Ti2CoAl (I4/mmm)
functional: DFT-PBEsol
net moment m per formula unit: 0.38 μB

Mn2GaGe (P4/mmm)
functional: DFT-r2SCAN
total spin moment per formula unit: 0.00 μB

In2TlCsTe4 (I422)
functional: HSEsol
total spin moment: 0.00 μB per formula unit

cobalt(II) selenide (CoSe) (R3m)
functional: DFT-r2SCAN
total spin moment: 0.00 μB per formula unit

AgSeO4 (P-1)
functional: DFT-r2SCAN
net magnetic moment: 0.00 μB per formula unit

Er3LaO3N2 (Cmcm)
functional: DFT-PBE
remark: 4f moments left out
net moment m per formula unit: 0.00 μB

LaCuSb2O7Cl (P4/mmm)
functional: MS0
net moment per formula unit: 0.00 μB

HfScSr2O6 (C2/m)
functional: DFT-r2SCAN
total magnetic moment: 1.0 μB per formula unit

Ba3O2 (I41md)
functional: r²SCAN+rVV10
net moment: 0.00 μB/formula unit

Ni3PdFeCo3 (P4mm)
functional: DFT-HSE06
remark: another spin order may be lower
net moment: 11.90 μB/formula unit

Mn2SSe (P-6m2)
functional: DFT-r2SCAN
net magnetic moment: 0.00 μB per formula unit

ScRbCs2Br6 (Fm-3m)
functional: DFT-r2SCAN
magnetic moment per formula unit: 0.00 μB

NiNd2Ge3 (Imm2)
functional: DFT-r2SCAN
remark: 4f moments left out
magnetic moment: 0.00 μB/formula unit

MgSrS2 (R-3m)
functional: DFT-r2SCAN
net moment m per formula unit: 0.00 μB

rubidium dititanate (Rb2Ti2O5) (C2/c)
functional: r²SCAN+U
total spin moment: 0.00 μB per formula unit

inverse Heusler SnRuMn2
functional: DFT (LDA)
remark: other calculations of this phase find no net moment
magnetic moment: 6.74 μB/formula unit

PdMn7N2 (P4/mmm)
functional: DFT-r2SCAN
remark: the magnetic order is undecided
M_tot: 10.12 μB per formula unit

La7B (P2/m)
functional: DFT-r2SCAN
remark: the magnetic order is undecided
net moment per formula unit: 0.00 μB

gadolinium titanium tantalate (GdTiTaO6) (P312)
functional: r²SCAN+U
remark: the magnetic order is undecided
total magnetic moment: 7.00 μB per formula unit

URuGa (P-62m)
functional: DFT-r2SCAN
magnetic moment: 2.0 μB/formula unit

RhY4Se2 (Cmcm)
functional: r²SCAN+rVV10
total magnetic moment per formula unit: 0.29 μB

Ag2CuF4 (Cmmm)
functional: DFT-r2SCAN
magnetic moment: 0.97 μB per formula unit

Mg2Be17 (R-3m)
functional: DFT-r2SCAN
total spin moment: 0.00 μB/formula unit

Cd2TlLiTe4 (Pmn21)
functional: r²SCAN+rVV10
net moment: 0.00 μB/formula unit